DFT results

Formula & Symmetry & Case & Method & Remark & Result & experiment \\
\hline
orthorhombic SrZn$_4$ & Cmcm & - & r²SCAN & - & L* value 87; a* (CIELAB colour) -2; color parameter b* 1; colour coordinate C* (CIELAB) 3 & - \\
trigonal CsMoSO$_6$ & P312 & - & r²SCAN & - & mean atomic volume 15.8 Å³/atom & - \\
hexagonal Y$_3$Mg$_3$PdGa$_2$(11$\bar{2}$0) surface & P$\bar{6}$2m & terminated by 2 Mg over PdGa$_2$ and, on the other side, terminated by Mg over 2 Y & r²SCAN & - & average surface energy of the two slab faces 1.19 J m⁻²; tensile surface stress averaged over both faces and all in-plane directions 0.9 N/m & - \\
tetragonal TaAu$_3$ & P4/mmm & - & r²SCAN & - & resistivity × MFP, worst axis 14.0 ×10⁻¹⁶ Ω m² & - \\
tetragonal AuAlSe$_2$(211) surface & P4$_2$/m & terminated by Al over Se & r2SCAN+rVV10 & - & outward relaxation of surface Al atoms relative to the slab center -0.75 angstrom & - \\
hexagonal UHg$_2$ & P6/mmm & - & r²SCAN & - & L* value 82; a* (CIELAB colour) 0.00; color parameter b* 1; colour coordinate C* (CIELAB) 1 & - \\
tetragonal ordered In$_{0.5}$Al$_{0.5}$Sb & P$\bar{4}$m2 & - & HSEsol & - & theoretical bandgap 1.31 eV & - \\
orthorhombic BiCuO$_4$ & Cmmm & under biaxial strain of -0.5% in the (001) plane & r²SCAN & - & min. optical phonon freq. at Γ (imag. as negative) 120.3 cm-1 & - \\
orthorhombic Ta$_3$IrN & Cmcm & - & r²SCAN & - & elastic constant C$_{44}$ 0.2 GPa; elastic constant C$_{55}$ 112 GPa; elastic constant C$_{66}$ 149 GPa & - \\
TaAgAl & P21/m & - & r²SCAN & - & resistivity × MFP, worst axis 17.3 ×10⁻¹⁶ Ω m² & - \\
NdNbO4 & C2/c & - & r²SCAN & - & elastic constant C$_{44}$ 56.3 GPa; elastic constant C$_{55}$ 59.7 GPa; elastic constant C$_{66}$ 40.7 GPa; elastic constant C$_{15}$ 42.5 GPa; elastic constant C$_{25}$ 6.3 GPa; elastic constant C$_{35}$ -23.2 GPa & - \\
hexagonal V$_5$Si$_3$ & P6$_3$/mcm & - & r²SCAN & - & density 5.36 g/cc; formation energy ΔE$_{cp}$ relative to the most competing phases 45 meV per atom; cohesive energy (E$_{coh}$) 5.25 eV atom⁻¹; N(E$_F$) 0.56 per eV per atom & density 5.27 g/cm³ (hexagonal, Mn5Si3 type, phase marked (C) in the table) \\
Al4GeO8 & C2/m & at 300 K & r²SCAN & - & lattice contribution to the thermal conductivity 27 W/m·K; isotopically pure κ$_{ph}$ 27 W/m·K; κ$_L$ at 100 nm grain size 16 W/m·K; phonon thermal diffusivity 10 mm²/s; C$_V$/V 2.70 MJ/(m³ K); heat-capacity-weighted relative anharmonic linewidth (% of phonon frequency) 0.83 & - \\
α-Sr$_2$VO$_4$ & I4/mmm & under biaxial strain of +0.8% in the (100) plane & r²SCAN & - & min. optical phonon freq. at Γ (imag. as negative) 123.7 cm-1 & - \\
SrRuGa & - & (101) film, about 8 Å thick (on the ordered crystal's own axes) & MS-PBEl & - & work function 3.52 eV & - \\
orthorhombic Sn$_2$O(CN$_2$) & Pccn & - & r²SCAN & - & band gap pressure coefficient -261 meV/GPa; theoretical bandgap volume deformation potential α$_V$ 5.84 eV; theoretical dE_g^dir/d ln V 4.94 eV; B 22.4 GPa & - \\
Hf5TiIn2 & I4/mmm & - & r²SCAN & - & mean Bader atomic volume of hafnium 21.3 Å3; mean Bader atomic volume of titanium 14.1 Å3; mean Bader atomic volume of indium 25.5 Å3 & - \\
CdBiSb & C2 & 121Sb Mössbauer spectrum & r2SCAN+rVV10 & - & isomer shift at Sb nuclei (InSb standard) -1.93 mm/s; e²qQ for Sb 5.98 mm/s; principal EFG component V$_{zz}$ at the Sb site -13.6 ×10²¹ V/m²; asymmetry parameter of the electric field gradient at Sb 0.76 & - \\
orthorhombic TaRuAl & Imma & - & HSEsol & without LO-TO splitting & ω$_{max}$(Γ) 528 cm-1 & - \\
tetragonal Sr$_2$MgPd$_4$In$_3$ & P$\bar{4}$m2 & - & r²SCAN & - & interband imaginary permittivity ε″ at 0.5 eV 64; interband imaginary permittivity ε″ at 0.75 eV 42; interband imaginary permittivity ε″ at 1 eV 37; interband imaginary permittivity ε″ at 1.25 eV 25; interband imaginary permittivity ε″ at 1.5 eV 15; interband imaginary permittivity ε″ at 2 eV 9.4 & - \\
MgSnAsP & Cc & - & r2SCAN+rVV10 and r2SCAN & - & max. thickness-shear k² 0.4 %; highest e$_{31}$,f under substrate clamping 0.15 C m⁻²; largest piezoelectric energy harvesting (PEH) figure of merit 0.2 GPa & - \\
orthorhombic BaAgScS$_3$ & Pnma & - & r2SCAN with HSE06 band edges & - & p-type limit of E$_F$ − E$_V$ -0.21 eV; depth of the n-type pinning level below E$_C$ 0.84 eV & - \\
rhombohedral U$_2$PS & R$\bar{3}$m & - & r²SCAN & - & principal EFG component V$_{zz}$ at the P site 1.12 ×10²¹ V/m²; asymmetry parameter of the electric field gradient at P 0.00; principal EFG component V$_{zz}$ at the S site 0.04 ×10²¹ V/m² & - \\
wolframite-type ScTaO$_4$ & P2/c & - & r²SCAN & - & formation enthalpy -3.49 eV atom⁻¹ & - \\